DFT results

We ran Boltzmann equation in the hybrid HSE06 on monoclinic sodium thallium iron oxide Na3TlFe2O6 (C2/m, #12) (remark: without scattering by spins) and found that its lattice thermal conductivity anisotropy ratio κ_max/κ_min at 300 K (BTE, HSE06) is 1.41, its smallest eigenvalue of the HSE06 κl tensor at 300 K is 2.81 W m⁻¹ K⁻¹ and its average κL at 300 K (HSE06, BTE) is 3.51 W m⁻¹ K⁻¹. We ran Boltzmann equation in the hybrid HSE06 on Ca2FeAlPO3 (P4/nmm) (remark: without scattering by spins) and found that its lattice thermal conductivity anisotropy ratio κ_max/κ_min at 300 K (BTE, HSE06) is 2.06, its lattice thermal conductivity along the least conductive direction at 300 K (BTE, HSE06) is 4.00 W m⁻¹ K⁻¹ and its directionally averaged HSE06 κL at 300 K is 6.83 W m⁻¹ K⁻¹.